Simulation summary

Compound; Symmetry; System; Method; Remark; Result
LiEuAsS3; P21/c, #14; -; r²SCAN; -; "elastic constant (C11) 70.5 GPa; elastic constant (C12) 23.9 GPa; elastic constant (C13) 20.4 GPa; elastic constant (C22) 70.2 GPa; elastic constant (C23) 28.2 GPa; elastic constant (C33) 61.0 GPa"
YHfOx glass (Y:Hf = 64:36); -; -; r2SCAN+rVV10; a learned potential made the glass; "harmonic heat capacity (500 K) 0.411 J/(g K); harmonic heat capacity (600 K) 0.423 J/(g K)"
Sr2CaWO6; Fm-3m; -; r²SCAN; -; "mean Bader basin volume (Sr) 17.8 Å³; mean Bader basin volume (Ca) 10.3 Å³; mean Bader basin volume (W) 8.3 Å³; mean Bader basin volume (O) 14.5 Å³"
Sr5Cr5O14; R-3m, #166; -; r2SCAN+U; -; "density 5.07 g/cm³; energy above competing phases 19 meV/atom; states at Fermi level 0.39 per eV per atom"
diamond cubic Si; Fd-3m, #227; defect pair of arsenic on a lattice site and indium on a lattice site; HSE; -; net spin moment (charge 0) 0 μB
SrHAt; P4/nmm, #129; -; r2SCAN+rVV10; -; "electron density of states mass 0.70 m_e; effective density of conduction states at 300 K 1.5e+19 per cm³; distance to the next conduction band 0.00 eV; hole mass 0.62 m_e; hole density of states mass 0.80 m_e; effective density of valence states at 300 K 1.8e+19 per cm³"
Na2ZnSnSSe3; Cm, #8; -; MS0; -; formation energy -0.79 eV/atom
Cu2ZnGeSe2S2; Fmm2, #42; -; r²SCAN; -; "strongest infrared line 272 cm-1; strongest infrared line's intensity 352 km/mol; total infrared intensity 1483 km/mol; highest polar longitudinal frequency 351 cm-1"
NaIn2AcBr6; R3, #146; -; r2SCAN+rVV10; -; calculated band gap 3.63 eV
PdCr(NH3)4O4; I41/amd; -; r2SCAN+rVV10 shifted to the HSE06 gap; -; "refractive index at long wavelengths 1.81; electronic permittivity 3.28; refractive index at 589 nm 1.86; birefringence at long wavelengths 0.061; birefringence at 589 nm 0.068; Abbe number 24"
LaPtAu; Pmma, #51; -; r²SCAN; -; "nearest neighbours (Pt–Pt) 2.73 Å; nearest neighbours (Pt–Au) 2.83 Å; nearest neighbours (La–Pt) 2.94 Å"
copper(001) on rhombohedral oxyfluoride-structured yttrium oxyfluoride (0001); -; -; r2SCAN+rVV10 with HSE06 band edges; -; electron barrier 3.07 eV
Cu2CdGeTeSe3; Cm, #8; cadmium vacancy; r2SCAN+rVV10 with HSE06 band edges; -; "transition level above valence band (0/-1) 0.04 eV; transition level below conduction band (0/-1) 0.76 eV; transition level above valence band (-1/-2) 0.16 eV; transition level below conduction band (-1/-2) 0.64 eV"
MnAuGa; P63/mmc; -; r²SCAN; -; "shear modulus 37 GPa; Young's modulus 100 GPa"
BiMgSe2I; C2/m, #12; -; r2SCAN+rVV10; -; "calculated least direct gap 2.03 eV; calculated band gap with spin-orbit coupling 1.45 eV"
film of cubic scandium antimonide (100) on monoclinic zirconia(111); -; -; r2SCAN+rVV10 with HSE06 band edges; this method failed a lab check: a barrier's change between two metals on one substrate; "electron barrier 0.84 eV; hole barrier 4.37 eV"
(100)-oriented murdochite-type Mg6MnO8 surface; -; terminated by O over Mg4O2, from the bulk band edges; r2SCAN+U; -; surface ionization energy 5.92 eV
Ta2RuFe3; P63/mmc, #194; -; r²SCAN; -; volume 14.0 Å³/atom
orthorhombic BaSi2; Pnma, #62; silicon-site thallium (site 3 of 3), 1 in 16; rSCAN; -; "net spin moment of the cell 1 μB; largest spin moment on one atom 0.090 μB"
KAmS2; R-3m, #166; -; r2SCAN+rVV10; -; "mean Bader basin volume (K) 21.0 Å³; mean Bader basin volume (Am) 20.4 Å³; mean Bader basin volume (S) 32.6 Å³"
2H-MoSe2; P63/mmc; electrons; HSE06 with spin–orbit coupling; -; "highest power factor over relaxation time (300 K) 33 ×10¹⁰ W/(m K² s); highest power factor over relaxation time (600 K) 75 ×10¹⁰ W/(m K² s); highest power factor over relaxation time (900 K) 100 ×10¹⁰ W/(m K² s)"
Li5InO4; Pmmn, #59; -; r²SCAN; -; "density 3.34 g/cm³; energy above competing phases 79 meV/atom; cohesive energy 4.05 eV/atom"
LiB13C2; Imma; P on C's site; DD-RSH-CAM; -; "transition level above valence band (+1/0) 1.47 eV; transition level below conduction band (+1/0) 2.16 eV; transition level above valence band (0/-1) 1.67 eV; transition level below conduction band (0/-1) 1.95 eV"
LaMn2Al10; Cmcm, #63; -; r²SCAN; -; "field gradient Vzz (La) 2.12 ×10²¹ V/m²; field gradient's asymmetry (La) 0.84; quadrupole coupling size (La) 10.5 MHz; highest NQR line (La) 2.09 MHz; field gradient Vzz (Mn) -1.01 ×10²¹ V/m²; field gradient's asymmetry (Mn) 0.88"
amorphous Si80Zn12P8 oxide; -; -; r2SCAN+rVV10; "a learned potential made the glass; the cells have voids"; "harmonic heat capacity (500 K) 0.903 J/(g K); harmonic heat capacity (600 K) 0.962 J/(g K)"
Ba5(AsO4)2(SO4)S; Pm, #6; -; r2SCAN shifted to the HSE06 gap; -; "refractive index at 589 nm (at 8° from a) 1.82; refractive index at 589 nm (nearly perpendicular to the ab plane) 1.82; refractive index at 589 nm (along b) 1.84"
(100)-oriented Heusler YAu2In surface; Fm-3m, #225; terminated by 2 Au over YIn; r²SCAN; -; work function 4.58 eV
Sr2ZnMoO6; I4/m, #87; molybdenum vacancy; r2SCAN with HSE06 band edges; -; "zero phonon line (hole capture at charge -2) 1.87 eV; relaxation energy (hole capture at charge -2) 0.49 eV; mean phonon energy (hole capture at charge -2) 48 meV; lower bound on the Huang Rhys factor (hole capture at charge -2) 10.3; classical barrier to nonradiative capture (hole capture at charge -2) 0.96 eV; emission peak if radiative (hole capture at charge -2) 1.38 eV"
In2AlN3; Cmc21; Eu on In's site, in equilibrium with the phases into which the crystal would decompose; r2SCAN with HSE06 band edges; further charges may be stable; formation energy with Fermi level at valence band top (charge -1) 3.22 eV
film of CaF2-type nickel disilicide (111) on orthorhombic barium zinc oxysulfide (001); -; -; r2SCAN+rVV10 with HSE06 band edges; this method failed a lab check: a barrier's change between two metals on one substrate; "electron barrier 2.50 eV; hole barrier 0.87 eV"
CuInZrTe2Se; Cmcm; -; r2SCAN+rVV10; -; "bulk over shear modulus 1.45; longitudinal sound speed 3.46 km/s; transverse sound speed 2.07 km/s; mean sound speed 2.29 km/s; Debye temperature 233 K; minimum lattice thermal conductivity 0.49 W/(m K)"
YPtB4; I4/mmm, #139; -; r²SCAN; -; "plasma frequency 2.65 eV; rms Fermi velocity 4.20 ×10⁵ m/s; resistivity times mean free path 31.2 ×10⁻¹⁶ Ω m²; lowest plasma frequency 2.48 eV; highest plasma frequency 2.95 eV; resistivity times mean free path along best axis 25.9 ×10⁻¹⁶ Ω m²"